CoMn5 (Cmmm) was studied in DFT (PBEsol) (remark: doubtful), where its atomic volume equals 10.6 Å3/atom.
Within PET-MAD-S 1.6 (machine-learned potential), V4AuAlC2 (P-6m2) is found to have a ΔHf of -0.53 eV/atom.
Within r2SCAN with HSE06 band edges, O_{N} in GaNO2Zn2 (Cmc2_1) (remark: further charges may be stable) is found to have a (0/+) CTL above the VBM of 2.61 eV and a (0/+) CTL below the CBM of 0.03 eV.
SrLa2O4 (Pnma) was studied in r2SCAN meta-GGA, where its Sr phonon band center equals 121 cm^-1, its La phonon band center equals 138 cm^-1 and its O phonon band center equals 309 cm^-1.
Within r2SCAN meta-GGA, Sc8Ge3PS4 (R-3m) is found to have an avg. Bader vol. (Sc) of 11.0 Å3, an avg. Bader vol. (Ge) of 28.9 Å3, an avg. Bader vol. (P) of 27.7 Å3 and an avg. Bader vol. (S) of 26.2 Å3.
The (01-11) surface of BaSn2 (P-3m1) was studied in r2SCAN+rVV10, where its E_surf equals 0.60 J m⁻².
S6V3Zr (P6_322) was studied in r2SCAN meta-GGA, where its avg. Bader vol. (Zr) equals 12.9 Å3, its avg. Bader vol. (V) equals 9.9 Å3 and its avg. Bader vol. (S) equals 23.1 Å3.
Co4Fe4MnNi (P4mm) (uniaxial ε_[110] = +3%, ε⊥ = 0) was studied in DFT (PBEsol), where its density of states within about 0.2 eV of the Fermi energy equals 1.269 states/eV per atom, its near-EF spin polarization equals -14.30 %, its largest local magnetic moment (spin contribution) equals 2.435 Bohr magnetons, its strain energy Es equals 6.730 meV/atom and its uniaxial stress σ (positive in tension) equals 6.729 GPa.
Within r2SCAN + SOC, BaCaZnTe3 (Cmcm) is found to have a σaa/τ at zero doping and T = 900 K of 0.0011 ×10¹⁸ per Ω m s, a b-axis electrical conductivity per relaxation time σ/τ of the undoped material at 900 K of 0.00040 ×10¹⁸ per Ω m s and a c-axis electrical conductivity per relaxation time σ/τ of the undoped material at 900 K of 0.00039 ×10¹⁸ per Ω m s.
Within HSE06 hybrid DFT, the (01-12) surface of Ba4O6Zr (R-3c) (terminated by half a plane of Ba, with O beneath, from the bulk band edges) is found to have a surface ionization potential (IP) of 3.21 eV.
F4FeLi (C2/c) was studied in r2SCAN+U shifted to the HSE06 gap, where its RI at 589 nm (along a) equals 1.46, its nb(589 nm) equals 1.47 and its refractive index at 589 nm for light polarized along c equals 1.47.
Fe on Ti's site in amorphous TiO2 (mean over sites) was studied in r2SCAN meta-GGA (remark: the same calculation in HSE06 failed its lab check; a learned potential made the glass), where its (−/0) CTL above the VBM equals 1.04 eV, its (2−/−) CTL above the VBM equals 2.61 eV, its (3−/2−) CTL above the VBM equals 3.02 eV and its (−/+) CTL above the VBM equals 0.82 eV.